Simulation summary

monoclinic MnSb₂O₆Se (C2/c, monoclinic) by r²SCAN+U (remark: has imaginary modes) => wavenumber of the most imaginary phonon mode -134 cm-1, upper limit of the phonon spectrum 796 cm-1, highest longitudinal-optic mode frequency at the Brillouin zone centre 795 cm-1
trigonal CsSb(PO₄)₂ (P3̄, trigonal), V_O defect, 2d (1/3, 2/3, z) with z = 0.15 by HSE06 hybrid DFT (remark: further charges may be stable) => (+2/+1) CTL above the VBM 1.73 eV, (+2/+1) CTL below the CBM 3.51 eV, (+1/0) CTL above the VBM 2.13 eV, (+1/0) CTL below the CBM 3.11 eV